Simulation summary

When C₁₂H₁₂Cu₂N₂O₁₀ in P1̄, no. 2 is calculated with r2SCAN+rVV10 shifted to the HSE06 gap, the index of refraction at 589 nm along a principal axis tilted 57° from a is 1.57, the refractive index (589 nm, 15° from c) is 2.13 and the index of refraction at 589 nm along a principal axis tilted 34° from a is 2.48. When YbAlAsO in Pmc2₁, no. 26 is calculated with r2SCAN shifted to the HSE06 gap, the refractive index at 589 nm for light polarized along a is 2.82, the refractive index along the b axis at 589 nm is 2.48 and the refractive index n_c at 589 nm is 2.52. We ran r2SCAN shifted to the HSE06 gap on CaBiO₂F in P2₁/m, no. 11 and found that its refractive index (589 nm, 56° from c) is 1.95, its index of refraction at 589 nm along a principal axis tilted 28° from a is 2.06 and its refractive index along the b axis at 589 nm is 2.07. We ran r2SCAN shifted to the HSE06 gap on CaCeY₂N₄ in P2/m, no. 10 and found that its refractive index along the b axis at 589 nm is 3.21, its refractive index (589 nm, 52° from c) is 3.24 and its index of refraction at 589 nm along a principal axis tilted 34° from a is 3.93. When AgSbF4 in I41md is calculated with r2SCAN shifted to the HSE06 gap, the refractive index for 589 nm light polarised normal to the c axis is 1.71 and the refractive index n_c at 589 nm is 1.79. We ran r2SCAN+rVV10 shifted to the HSE06 gap on CoAu3(NH3)6(CN)6·2H2O in P-1 and found that its refractive index at 589 nm for light polarized at 22° to b is 1.84, its index of refraction at 589 nm along a principal axis tilted 42° from a is 1.86 and its refractive index (589 nm, 38° from c) is 1.93. When K₂Hf₂S₅ in C2/c, no. 15 is calculated with r2SCAN+rVV10 shifted to the HSE06 gap, the RI (λ = 589 nm, ⊥ ab plane) is 2.36, the refractive index along the b axis at 589 nm is 2.36 and the refractive index at 589 nm for light polarized along a is 2.44. We ran r2SCAN shifted to the HSE06 gap on CaB₁₂H₁₂ in C2/c, no. 15 and found that its principal refractive index at 589 nm (axis nearly normal to the ab plane) is 1.84, its refractive index along the b axis at 589 nm is 1.87 and its index of refraction at 589 nm along a principal axis tilted 3° from a is 1.87. When Ca₂MnGaS₅ in Cmc2₁, no. 36 is calculated with r2SCAN shifted to the HSE06 gap, the refractive index at 589 nm for light polarized along a is 1.89, the refractive index along the b axis at 589 nm is 2.50 and the refractive index n_c at 589 nm is 2.27. We ran r2SCAN+rVV10 shifted to the HSE06 gap on ZnIn2Te2S2 in C2 and found that its refractive index along the b axis at 589 nm is 2.99, its refractive index (589 nm, 29° from c) is 3.06 and its index of refraction at 589 nm along a principal axis tilted 15° from a is 3.21. We ran r2SCAN+U shifted to the HSE06 gap on Al₂VO(BO₃)₂ in R32, no. 155 and found that its refractive index for 589 nm light polarised normal to the c axis is 1.64 and its refractive index n_c at 589 nm is 1.57. We ran r2SCAN shifted to the HSE06 gap on Hf₂ZrPd₄Sb₄ in I4̄2m, no. 121 and found that its refractive index for 589 nm light polarised normal to the c axis is 5.15 and its refractive index n_c at 589 nm is 5.33.